We ran DFT (r2SCAN) on Cs2KZnF6 (Fm-3m) and found that its spontaneous magnetization is 0.064 T and its spin polarisation P(EF) is -100 %.

When CuPtO4 (I41md) is calculated with DFT (r2SCAN), the spontaneous magnetization is 0.19 T and the spin polarisation P(EF) is -69 %.

When Ti4Cu3Ga (R-3m) is calculated with DFT (r2SCAN), the spontaneous magnetization is 0.29 T and the spin polarisation P(EF) is -1 %.

We ran r2SCAN+rVV10 on BaLa2P (R-3m) and found that its spontaneous magnetization is 0.073 T and its spin polarisation P(EF) is -1 %.

We ran DFT (r2SCAN) on MgAl2(PO4)3 (Cc) and found that its spontaneous magnetization is 0.031 T and its spin polarisation P(EF) is -95 %.

When Ca3Mg2Zn (Cmcm) is calculated with DFT (r2SCAN), the spontaneous magnetization is 0.032 T and the spin polarisation P(EF) is 11 %.

We ran DFT (r2SCAN) on Ti3Fe8Pt (P3m1) and found that its spontaneous magnetization is 1.18 T and its spin polarisation P(EF) is -33 %.

We ran DFT (r2SCAN) on Rb3Zn2F9 (R-3c) and found that its spontaneous magnetization is 0.11 T and its spin polarisation P(EF) is -100 %.

We ran r2SCAN+rVV10 on BaAgPuSe3 (Cmcm) and found that its spontaneous magnetization is 0.35 T.

When Y4GaSbN (Cmcm) is calculated with DFT (r2SCAN), the spontaneous magnetization is 0.041 T and the spin polarisation P(EF) is 30 %.

When Fe6NiRh5 (Immm) is calculated with DFT (r2SCAN), the spontaneous magnetization is 1.90 T and the spin polarisation P(EF) is -81 %.

We ran DFT (r2SCAN) on MoPd6Sn (P4/mmm) and found that its spontaneous magnetization is 0.16 T and its spin polarisation P(EF) is 51 %.

When YCo9Al2 (P4/mbm) is calculated with DFT (r2SCAN), the spontaneous magnetization is 1.08 T and the spin polarisation P(EF) is -66 %.

When TiMnPd14 (P4/mmm) is calculated with DFT (r2SCAN), the spontaneous magnetization is 0.28 T and the spin polarisation P(EF) is -22 %.

When Ni2Pt3Ag (P-3m1) is calculated with DFT (r2SCAN), the spontaneous magnetization is 0.36 T and the spin polarisation P(EF) is -41 %.

We ran r2SCAN+U on NiCr3(SO4)6 (R3) and found that its spontaneous magnetization is 0.17 T.